## C₁₀H₄Cl₂N₄S₄ (P2₁/c)
r²SCAN+D3(BJ) results
unit cell volume: 666.4 Å³
number of formula units Z: 2